DFT results

| Formula | Symmetry | Functional | Remark | Result |
|---|---|---|---|---|
| AuPdTi$_{4}$ | P4/mmm, No. 123 | rMS-RPBEl | - | cell volume 99.57 Å³; number of formula units Z 1; volume per atom 16.59 Å³ |
| K2NbAsO6 | Fm-3m | vdW-DF3-opt1 | - | cell volume (Z = 4) 455.6 Å³; volume per atom 11.39 Å³ |
| ordered Hf$_{0.25}$Zr$_{1.75}$N | P3m1, No. 156 | r2SCAN meta-GGA | - | cell volume 195.6 Å³; number of atoms in the cell 12; volume per atom 16.30 Å³ |
| Ir$_{4}$Sb$_{4}$Se$_{3}$S | R3, No. 146 | r2SCAN meta-GGA | - | cell volume (hexagonal axes) 712.4 Å³; number of formula units Z 3; volume per atom 19.79 Å³ |
| Al$_{2}$CoMn$_{2}$Fe | I4/mmm, No. 139 | MACE-MPA-0 (machine-learned potential) | - | cell volume 292.1 Å³; number of atoms in the cell 24 |
| SnZrBa$_{2}$O$_{6}$ | Fm$\bar{3}$m, No. 225 | RPBE | - | cell volume (40 atoms) 614.8 Å³ |
| NaPuCl5 | C2/c | r2SCAN+U | - | cell volume (28 atoms) 793.8 Å³; volume per atom 28.35 Å³ |
| orthorhombic perovskite silver niobate | Pbcm, No. 57 | HSE06+D3 | - | cell volume (Z = 8) 475.6 Å³ |
| cubic perovskite lead metastannate | - | DFT (PBE) | - | cell volume (Z = 1) 70.16 Å³; volume per atom 14.03 Å³ |
| Mn3Si | Fm-3m | HISS | doubtful | cell volume 249.5 Å³; number of formula units Z 4 |
| VCe$_{8}$S$_{17}$ | C2/m, No. 12 | r2SCAN meta-GGA | - | cell volume 1177 Å³; number of atoms in the cell 52; volume per atom 22.63 Å³ |
| SnSc$_{4}$S$_{2}$ | R$\bar{3}$m, No. 166 | r2SCAN meta-GGA | - | cell volume (hexagonal axes) 433.9 Å³; number of atoms in the cell 21 |